Calculations on tetragonal Dy2Mo2O7 [I41/a, #88] with r2SCAN+U and HSE06 yield a static dielectric constant κ of 31.6.